DFT results

Crystal	Space group	Theory	Result
zinc-blende InSb	F-43m	DFT (PBEsol)	volume of the conventional unit cell 277.6 Å³; number of atoms in the cell 8
tetragonal HfCoSi	I4/mmm, no. 139	r2SCAN meta-GGA	volume of the conventional unit cell (12 atoms) 173.9 Å³
Suzuki-phase Na₆MgBr₈	-	r2SCAN meta-GGA	volume of the conventional unit cell 1652 Å³; number of atoms in the cell 60
tetragonal Ga₇As₆Sb	I-4m2, no. 119	DFT-LDA	volume of the conventional unit cell 643.4 Å³; number of formula units Z 2
GeSiO3	Amm2	r2SCAN meta-GGA	volume of the conventional unit cell 115.0 Å³; number of formula units Z 2
tetragonal Li₂BaSe₂	I4/mmm, no. 139	r2SCAN meta-GGA	volume of the conventional unit cell 232.7 Å³; number of atoms in the cell 10
tetragonal CsRbMg₂P₂	P4mm, no. 99	PET-MAD-S 1.6 (machine-learned potential)	volume of the conventional unit cell 167.7 Å³; number of formula units Z 1
Hf2RuAl3	R-3m	DFT (PBEsol)	volume of the conventional unit cell (hexagonal axes) 296.0 Å³; number of atoms in the cell 18
trigonal In₄NP₃	P3m1, no. 156	HSEsol	volume of the conventional unit cell (8 atoms) 179.0 Å³; volume per atom 22.37 Å³
trigonal Cd₂HgSSe₂	P3m1, no. 156	PET-OMat-S (machine-learned potential)	volume of the conventional unit cell (Z = 1) 173.4 Å³
Ruddlesden-Popper Ca₃Ti₂O₇	-	r2SCAN meta-GGA	volume of the conventional unit cell 571.2 Å³; number of formula units Z 4
cubic LiMnRhGa	F-43m, no. 216	r2SCAN meta-GGA	volume of the conventional unit cell 218.2 Å³; number of atoms in the cell 16
monoclinic Ga₂B₃N₅	Cm, no. 8	PET-MAD-S 1.6 (machine-learned potential)	volume of the conventional unit cell (20 atoms) 156.3 Å³
orthorhombic AlBiO₄	Cmcm, no. 63	DFT (PBEsol)	volume of the conventional unit cell 287.3 Å³; number of atoms in the cell 24
cubic Sr₂CoPO₆	Fm-3m, no. 225	DFT (PBEsol)	volume of the conventional unit cell (40 atoms) 418.1 Å³
orthorhombic SrZnGa	Imm2, no. 44	N12	volume of the conventional unit cell (Z = 4) 273.4 Å³
monoclinic Sr₈Ti₇O₂₀(O₂)₂	P2₁/c, no. 14	r²SCAN+U	volume of the conventional unit cell (78 atoms) 949.3 Å³
monoclinic CsGaSe₂	C2/c, no. 15	r²SCAN+D4	volume of the conventional unit cell (16 atoms) 544.2 Å³
orthorhombic BaSrCu₃O₅	Amm2, no. 38	r2SCAN meta-GGA	volume of the conventional unit cell (Z = 2) 282.6 Å³
tetragonal CdZn₂STe₂	I-4m2, no. 119	Stillinger-Weber (force field)	volume of the conventional unit cell 323.4 Å³; number of atoms in the cell 12; volume per atom 26.95 Å³
hexagonal Hf₃Rh₂CuZn₃	P-62m, no. 189	r2SCAN meta-GGA	volume of the conventional unit cell (9 atoms) 145.4 Å³
cubic PdSi	F-43m, no. 216	r2SCAN meta-GGA	volume of the conventional unit cell 158.2 Å³; number of atoms in the cell 8
monoclinic HfTiN₂Cl₂	P2₁/m, no. 11	optB88-vdW	volume of the conventional unit cell 215.8 Å³; number of atoms in the cell 12; volume per atom 17.99 Å³
trigonal Ti₂Au₂C	P-3m1, no. 164	r2SCAN meta-GGA	volume of the conventional unit cell (Z = 1) 73.60 Å³